Cs3CuTi2O6 (P1) | r²SCAN | total spin moment: 0.00 μB/formula unit
Be3Al2N4 (P63/mmc) | HSE | net magnetic moment: 0.00 μB per formula unit
L12 Ni3Ga | DFT-LDA | magnetic moment: 0.50 μB/formula unit
PtFe5 (P-3m1) | GGA-PBEsol | magnetic moment: 13.28 μB/formula unit
MnReGe2 (P21) | r²SCAN (remark: other calculations of this phase find no net moment) | net magnetic moment: 2.91 μB/formula unit
InZnVF6 (P312) | HSE (remark: another spin order may be lower) | net moment: 2.00 μB/formula unit
Ca3Pu2As3 (P63/mcm) | GGA-PBE | net magnetisation per formula unit: 12.92 μ_B
TaNi9Sb2 (P4/mmm) | r²SCAN | total magnetic moment: 0.00 μB/formula unit